Calculated properties

| crystal | space group | method | result |
|---|---|---|---|
| 1T-HfTe₂ | P3̄m1, trigonal | r²SCAN+rVV10 | orientation-averaged linear expansion coefficient α(300 K) 14.4 ppm/K; average linear thermal expansion coefficient between 300 and 1000 K 14.2 ppm/K; fully quasi-harmonic thermal expansion coefficient at 300 K 16.0 ppm/K; electronic contribution to the CTE -0.4 ppm/K; Grüneisen parameter γ at 300 K 0.80; rate of pressure rise with temperature at constant volume at 300 K 1.0 MPa/K |
| Ni₂Mo₃O₈ | P6₃mc, hexagonal | r²SCAN+U | orientation-averaged linear expansion coefficient α(300 K) 5.0 ppm/K; average linear thermal expansion coefficient between 300 and 1000 K 6.4 ppm/K; fully quasi-harmonic thermal expansion coefficient at 300 K 5.1 ppm/K; Grüneisen parameter γ at 300 K 1.00; rate of pressure rise with temperature at constant volume at 300 K 2.8 MPa/K; volumetric expansion from zero-point vibrations relative to the static lattice 0.65 % of volume |
| Zn₂SnO₄ | P4₁22, tetragonal | DFT-r2SCAN | orientation-averaged linear expansion coefficient α(300 K) 7.1 ppm/K; average linear thermal expansion coefficient between 300 and 1000 K 8.5 ppm/K; fully quasi-harmonic thermal expansion coefficient at 300 K 7.3 ppm/K; Grüneisen parameter γ at 300 K 1.22; rate of pressure rise with temperature at constant volume at 300 K 3.4 MPa/K; volumetric expansion from zero-point vibrations relative to the static lattice 0.71 % of volume |
| CoSn | P6/mmm, hexagonal | DFT-r2SCAN | orientation-averaged linear expansion coefficient α(300 K) 11.2 ppm/K; average linear thermal expansion coefficient between 300 and 1000 K 11.7 ppm/K; fully quasi-harmonic thermal expansion coefficient at 300 K 11.8 ppm/K; Grüneisen parameter γ at 300 K 1.53; rate of pressure rise with temperature at constant volume at 300 K 3.6 MPa/K; volumetric expansion from zero-point vibrations relative to the static lattice 0.44 % of volume |
| FeSi-type RuGe | - | DFT-r2SCAN | orientation-averaged linear expansion coefficient α(300 K) 6.9 ppm/K; average linear thermal expansion coefficient between 300 and 1000 K 7.3 ppm/K; fully quasi-harmonic thermal expansion coefficient at 300 K 7.2 ppm/K; Grüneisen parameter γ at 300 K 1.41; rate of pressure rise with temperature at constant volume at 300 K 3.8 MPa/K; volumetric expansion from zero-point vibrations relative to the static lattice 0.29 % of volume |
| WMo | Fd3̄m, cubic | DFT-r2SCAN | orientation-averaged linear expansion coefficient α(300 K) 4.6 ppm/K; average linear thermal expansion coefficient between 300 and 1000 K 4.8 ppm/K; fully quasi-harmonic thermal expansion coefficient at 300 K 4.7 ppm/K; Grüneisen parameter γ at 300 K 1.64; rate of pressure rise with temperature at constant volume at 300 K 4.1 MPa/K; volumetric expansion from zero-point vibrations relative to the static lattice 0.20 % of volume |